Calculated properties

According to r²SCAN, MnPdRhO6 [P-31c] has a plasma frequency ω<sub>p</sub> of 0.65 eV, a root-mean-square Fermi velocity of 0.79 ×10⁵ m/s, a product of resistivity and mean free path of 101 ×10⁻¹⁶ Ω m² and a transport spin polarization of 100 %.
According to r²SCAN, LuCmV<sub>2</sub>O<sub>8</sub> [I-4m2] has a calculated band gap E<sub>g</sub> of 2.4 eV.
According to r²SCAN, CuRh₂B [No. 63] has a nearest-neighbour bond length d(Rh–B) of 2.14 Å and a nearest-neighbour bond length d(Cu–B) of 2.37 Å.
At the r²SCAN level, oxygen substituting for arsenic at the Pd(001)/GaAs(001) interface (1.56×10¹⁴ cm⁻²) (remark: an idealized interface; this method failed its lab check on Si and Ge) shows an n-type SBH of 0.33 eV and a p-type Schottky barrier height of 0.63 eV.